First-principles data

Within r2SCAN-L, In2 S1 Se1 Te1 in Cc, No. 9 is found to have a unit cell volume of 630.6 Å³, a number of atoms in the cell of 20 and a volume per atom of 31.53 Å³. Within r2SCAN+D3(BJ)-ATM+SOC, Ag1 Cu3 Mg1 Sc1 in R3m, No. 160 is found to have a unit cell volume (hexagonal axes) of 275.5 Å³ and a number of atoms in the cell of 18. Zr2Cd in I4/mmm was studied in BLYP, where its unit cell volume (6 atoms) equals 141.3 Å³. TlGaTe2 in I4/mcm was studied in r2SCAN+rVV10, where its unit cell volume (16 atoms) equals 489.9 Å³ and its volume per atom equals 30.62 Å³. C2 Si3 Sn5 in Cm, No. 8 was studied in PET-OMat-S (machine-learned potential), where its unit cell volume equals 432.8 Å³ and its number of formula units Z equals 2. Within r²SCAN, baddeleyite-type titanium dioxide in P2_1/c, No. 14 is found to have a unit cell volume of 116.0 Å³ and a number of atoms in the cell of 12. Within MACE-MPA-0 (machine-learned potential), WTe3O12 in R-3 is found to have a unit cell volume (hexagonal axes) of 594.4 Å³ and a number of formula units Z of 3. Within r²SCAN, PbSnO3 (lead metastannate) in Imma, No. 74 is found to have a unit cell volume of 270.2 Å³ and a number of formula units Z of 4. Within r²SCAN, Y3TaS7 in Cmcm is found to have a unit cell volume of 1020 Å³ and a number of atoms in the cell of 44. Al1 In2 Sb3 in Cm, No. 8 was studied in rev-vdW-DF2, where its unit cell volume equals 317.1 Å³, its number of atoms in the cell equals 12 and its volume per atom equals 26.42 Å³. Ca1 Ga1 La1 Si1 in Amm2, No. 38 was studied in r²SCAN, where its unit cell volume (Z = 2) equals 208.1 Å³. Ag1 Na1 Se1 in P4/nmm, No. 129 was studied in PET-MAD-S 1.6+D3(BJ) (machine-learned potential), where its unit cell volume (Z = 2) equals 136.8 Å³ and its volume per atom equals 22.79 Å³. Within MS0, Au2 Cu2 Li1 Zr1 in Imm2, No. 44 is found to have a unit cell volume (12 atoms) of 188.1 Å³. Ag1 Au1 Pt1 Y1 in F222, No. 22 was studied in HSE06, where its unit cell volume equals 299.4 Å³ and its number of atoms in the cell equals 16. Ca1 Ga1 Zn11 in C2/m, No. 12 was studied in r²SCAN, where its unit cell volume equals 403.8 Å³ and its number of atoms in the cell equals 26. Within PBEsol+D3(BJ), Ba2TeBr2 in R-3m is found to have a unit cell volume (hexagonal axes) of 582.3 Å³ and a number of formula units Z of 3.